Calculated properties

orthorhombic Li$_4$Sr$_3$Sb$_4$ (space group No. 71) | r2SCAN+rVV10 | formation energy relative to the convex hull: 0.0 meV per atom | cohesive energy: 3.18 eV atom⁻¹ | DOS at E$_F$: 0.10 per eV per atom | unenhanced Sommerfeld coefficient γ: 2.5 mJ/(mol K²) | ρ: 4.55 g cm⁻³ | formation energy with SOC: -1.041 eV atom⁻¹; vs experiment: density 4.52 g/cm³ (single crystal, measured density)
fluorite-type NiSi$_2$, under biaxial strain of -1% in the (001) plane | PBEsol+DMFT | Sommerfeld coefficient: 2.121 mJ/(mol K²)
monoclinic NbV$_2$Al$_2$ (space group No. 12) | r2SCAN | formation energy relative to the convex hull: 129 meV per atom | cohesive energy: 4.83 eV atom⁻¹ | DOS at E$_F$: 0.44 per eV per atom | unenhanced Sommerfeld coefficient γ: 5.25 mJ/(mol K²) | ρ: 5.42 g cm⁻³
monoclinic Co$_4$Ir$_2$Ni$_3$ (space group No. 12) | PBEsol+DMFT | Sommerfeld coefficient: 79.758 mJ/(mol K²)